First-principles data

formula	symmetry	theory	degree of current spin polarization (negative when minority-spin dominated) [%]	minimum plasma frequency over all directions [eV]	ħω_p (largest principal component) [eV]	resistivity–mean free path product [10⁻¹⁶ Ω m²]	product of bulk resistivity and mean free path along the most favourable axis [10⁻¹⁶ Ω m²]	ρλ along the worst axis [10⁻¹⁶ Ω m²]
BaNi2Ge	P63/mmc	r²SCAN	0.00	1.14	5.94	11.7	8.0	149.8
MoP	P-6m2	r²SCAN	0.00	5.21	6.06	11.4	9.2	12.9
Mg2Os4Si5	Ibam	r²SCAN	0.00	0.38	0.63	282.4	216.5	472.6